Calculated properties

compound & space group & system & theory & result \\
\hline
CaBiSe2F & P4/nmm & at 300 K & r2SCAN+rVV10 & median speed (heat carriers along the best direction) 1.6 km/s; median lifetime (heat carriers along the best direction) 4.7 ps \\
orthorhombic CsGdZnSe$_{3}$ & Cmcm, no. 63 & 600 K & r2SCAN+rVV10 & median speed (heat carriers along the worst direction) 1.1 km/s; median lifetime (heat carriers along the worst direction) 8.8 ps \\
monoclinic HfSeS & P2$_{1}$/m, no. 11 & 600 K & r2SCAN+rVV10 & median speed (heat carriers along the best direction) 2.2 km/s; median lifetime (heat carriers along the best direction) 8.3 ps \\
WSeS & P-3m1 & at 600 K & r2SCAN+rVV10 & median speed (heat carriers along the best direction) 2.3 km/s; median lifetime (heat carriers along the best direction) 33 ps \\
Ca3N2 & Ia-3 & at 600 K & DFT (r2SCAN) & median speed (heat carriers) 3.6 km/s \\
tetragonal CaTa$_{2}$O$_{6}$ (calcium metatantalate) & P4$_{2}$/mnm, no. 136 & 300 K & DFT (r2SCAN) & median speed (heat carriers) 2.9 km/s \\
monoclinic germanium phosphide & - & 600 K & r2SCAN+rVV10 & median speed (heat carriers along the best direction) 2.2 km/s; median lifetime (heat carriers along the best direction) 16 ps \\
ZnWN2 & P63/mmc & at 600 K & DFT (r2SCAN) & median speed (heat carriers along the worst direction) 2.3 km/s; median lifetime (heat carriers along the worst direction) 3.0 ps \\
orthorhombic BaAu$_{2}$P$_{4}$ & Fddd, no. 70 & 600 K & DFT (r2SCAN) & median speed (heat carriers along the worst direction) 1.2 km/s; median lifetime (heat carriers along the worst direction) 9.1 ps \\
SnS2 & R-3m & at 600 K & r2SCAN+rVV10 & median speed (heat carriers along the best direction) 2.7 km/s; median lifetime (heat carriers along the best direction) 6.8 ps \\
tetragonal Sr$_{2}$Ca$_{2}$Bi$_{2}$O & I4/mmm, no. 139 & 300 K & r2SCAN+rVV10 & median speed (heat carriers along the worst direction) 1.4 km/s; median lifetime (heat carriers along the worst direction) 25 ps \\
monoclinic Cu$_{2}$HfTe$_{2}$Se & C2/m, no. 12 & 300 K & DFT (r2SCAN) & median speed (heat carriers along the best direction) 1.4 km/s; median lifetime (heat carriers along the best direction) 21 ps \\
hexagonal K$_{2}$CaSi$_{2}$O$_{5}$(CO$_{3}$) & P6$_{3}$22, no. 182 & 300 K & DFT (r2SCAN) & median speed (heat carriers) 2.9 km/s \\
orthorhombic NaMnO$_{2}$ (sodium manganese dioxide) & Pmmn, no. 59 & 600 K & r2SCAN+U & median speed (heat carriers along the best direction) 3.5 km/s; median lifetime (heat carriers along the best direction) 1.0 ps \\
orthorhombic BiOF (bismuth oxyfluoride) & Pnma, no. 62 & 300 K & r2SCAN+rVV10 & median speed (heat carriers along the best direction) 1.5 km/s; median lifetime (heat carriers along the best direction) 2.1 ps \\
black phosphorus & Cmce, no. 64 & 600 K & r2SCAN+rVV10 & median speed (heat carriers along the worst direction) 2.2 km/s; median lifetime (heat carriers along the worst direction) 15 ps \\